Calculated properties

| Formula | Space group | Case | Method | Remark | Result |
|---|---|---|---|---|---|
| Dy₃AgGeS₇ | #173 | iron-for-dysprosium substitution | r²SCAN with HSE06 band edges | 4f levels left out | transition level above valence band (+2/+1) 0.24 eV; transition level below conduction band (+2/+1) 2.68 eV; transition level above valence band (+1/0) 0.28 eV; transition level below conduction band (+1/0) 2.64 eV; transition level above valence band (0/-1) 0.98 eV; transition level below conduction band (0/-1) 1.95 eV |
| C15H10Cl2O | P-1 | H vacancy, site 2i at 0.39 0.85 0.26 | r²SCAN+rVV10 with HSE06 band edges | further charges may be stable | transition level above valence band (+1/0) 0.79 eV; transition level below conduction band (+1/0) 2.16 eV |
| rhombohedral boron monosulfide | - | nitrogen incorporated on the sulfur sublattice (NS) | hybrid DFT (HSE06) | - | transition level above valence band (0/-1) 0.81 eV; transition level below conduction band (0/-1) 2.14 eV |
| CCa4N4 | Pnma, orthorhombic | native nitrogen interstitial (N_i) | hybrid DFT (HSE06) | - | transition level above valence band (+2/+1) 0.01 eV; transition level below conduction band (+2/+1) 2.78 eV; transition level above valence band (+1/0) 1.05 eV; transition level below conduction band (+1/0) 1.74 eV; transition level above valence band (0/-1) 1.84 eV; transition level below conduction band (0/-1) 0.95 eV |
| rhombohedral aluminium carbide | R-3m, rhombohedral | magnesium incorporated on the aluminum sublattice (MgAl), site 6c at 0 0 0.29 | hybrid DFT (HSE06) | - | transition level above valence band (0/-1) 0.09 eV; transition level below conduction band (0/-1) 2.07 eV |
| wurtzite aluminium nitride | P63mc, hexagonal | germanium incorporated on the aluminum sublattice neighboring hafnium incorporated on the aluminum sublattice (GeAl–HfAl) | hybrid DFT (HSE06) | - | transition level above valence band (+2/0) 3.91 eV; transition level below conduction band (+2/0) 1.69 eV; transition level above valence band (0/-1) 4.73 eV; transition level below conduction band (0/-1) 0.87 eV; transition level above valence band (-1/-2) 5.35 eV; transition level below conduction band (-1/-2) 0.24 eV |
| ordered Ba0.5Ca0.5Te2 | P4/nbm, tetragonal | hydrogen interstitial (H_i) | r²SCAN+rVV10 with HSE06 band edges | further charges may be stable | transition level above valence band (+1/-1) 0.13 eV; transition level below conduction band (+1/-1) 0.72 eV |
| Ba2O9P2Te | P-1, triclinic | barium-site vacancy (VBa), site 2i at 0.37 0.81 0.42 | r²SCAN with HSE06 band edges | - | transition level above valence band (-1/-2) 2.01 eV; transition level below conduction band (-1/-2) 3.15 eV |
| Ga2Mg2S4Se | P-3m1, trigonal | lithium incorporated on the magnesium sublattice (LiMg) | r²SCAN+rVV10 with HSE06 band edges | - | transition level above valence band (0/-1) 0.16 eV; transition level below conduction band (0/-1) 1.18 eV |
| SrCaTeSe | R3m | Se vacancy | DD-RSH-CAM | further charges may be stable | transition level above valence band (+2/+1) 1.21 eV; transition level below conduction band (+2/+1) 1.70 eV; transition level above valence band (+1/0) 2.13 eV; transition level below conduction band (+1/0) 0.78 eV |
| β-gallia | C2/m, monoclinic | chromium interstitial (Cr_i) | r²SCAN with HSE06 band edges | further charges may be stable | transition level above valence band (+4/+3) 0.96 eV; transition level below conduction band (+4/+3) 3.22 eV; transition level above valence band (+3/+1) 3.67 eV; transition level below conduction band (+3/+1) 0.51 eV; transition level above valence band (+1/0) 3.87 eV; transition level below conduction band (+1/0) 0.31 eV |
| AlAsCdSe | R3m, rhombohedral | carbon incorporated on the arsenic sublattice (CAs) | hybrid DFT (HSE06) | - | transition level above valence band (0/-1) 0.07 eV; transition level below conduction band (0/-1) 1.93 eV |
| RbLaW2O8 (rubidium lanthanum tungstate) | C2/m, monoclinic | tungsten-on-lanthanum antisite defect (WLa) | hybrid DFT (HSE06) | - | transition level above valence band (+3/+2) 2.78 eV; transition level below conduction band (+3/+2) 2.42 eV; transition level above valence band (+2/+1) 3.27 eV; transition level below conduction band (+2/+1) 1.92 eV; transition level above valence band (+1/0) 3.94 eV; transition level below conduction band (+1/0) 1.26 eV |
| CdSTe4Zn4 | Imm2, orthorhombic | fluorine incorporated on the tellurium sublattice (FTe), site 4d at 0 0.3 0.3 | hybrid DFT (HSE06) | - | transition level above valence band (+1/-1) 1.45 eV; transition level below conduction band (+1/-1) 0.57 eV |
| delta′-strontium metasilicate | - | chlorine incorporated on the oxygen sublattice (ClO), site 4e at 0.4 0.63 0.55 | DD-RSH-CAM | - | transition level above valence band (+1/-1) 6.97 eV; transition level below conduction band (+1/-1) 1.79 eV |
| chalcopyrite ZnGeAs2 | I-42d | O on As's site | r²SCAN with HSE06 band edges | - | transition level above valence band (0/-1) 0.45 eV; transition level below conduction band (0/-1) 0.58 eV |
| amorphous Si42.86N57.14 (at.%) | - | chlorine incorporated on the nitrogen site (ClN), mean over sites | hybrid DFT (HSE06) | this method failed its lab check in oxides; a learned potential made the glass; the carrier often lies away from the defect | transition level above valence band (0/-1) 2.61 eV; transition level below conduction band (0/-1) 1.60 eV |
| CuNbO3 | P21/c | C on O's site, site 4e at 0.05 0.06 0.81 | hybrid DFT (HSE06) | further charges may be stable | transition level above valence band (+2/0) 0.52 eV; transition level below conduction band (+2/0) 1.30 eV; transition level above valence band (0/-1) 0.81 eV; transition level below conduction band (0/-1) 1.00 eV; transition level above valence band (-1/-2) 1.17 eV; transition level below conduction band (-1/-2) 0.64 eV |
| CdHgMg2S4 | I-42m, tetragonal | mercury-on-cadmium antisite defect (HgCd) | DD-RSH-CAM | - | transition level above valence band (+2/0) 0.70 eV; transition level below conduction band (+2/0) 2.57 eV |
| fluorite calcium difluoride | - | lanthanum incorporated on the calcium sublattice neighboring yttrium incorporated on the calcium sublattice (LaCa–YCa) | hybrid DFT (HSE06) | - | transition level above valence band (+2/+1) 7.94 eV; transition level below conduction band (+2/+1) 1.51 eV |
| amorphous Te33.33O66.67 | - | nitrogen interstitial (N_i), mean over sites | hybrid DFT (HSE06) | this method failed its lab check; a learned potential made the glass | transition level above valence band (+1/0) 1.80 eV; transition level below conduction band (+1/0) 2.12 eV; transition level above valence band (0/-1) 1.87 eV; transition level below conduction band (0/-1) 2.05 eV; transition level above valence band (-2/-3) 1.10 eV; transition level below conduction band (-2/-3) 2.82 eV |
| Ba2MoO6Zn | Fm-3m, cubic | cobalt incorporated on the zinc sublattice (CoZn) | r²SCAN with HSE06 band edges | further charges may be stable | transition level above valence band (0/-1) 3.05 eV; transition level below conduction band (0/-1) 0.58 eV |
| post-aragonite barium carbonate | - | potassium incorporated on the barium sublattice (KBa) | r²SCAN with HSE06 band edges | further charges may be stable | transition level above valence band (0/-1) 1.26 eV; transition level below conduction band (0/-1) 5.21 eV |
| amorphous Y40O60 | - | molybdenum incorporated on the yttrium site (MoY), mean over sites | DFT (r2SCAN) | the same calculation in HSE06 failed its lab check; a learned potential made the glass | transition level above valence band (+3/+2) 1.48 eV; transition level above valence band (+2/+1) 2.09 eV; transition level above valence band (+1/0) 2.53 eV; transition level above valence band (0/-1) 3.52 eV |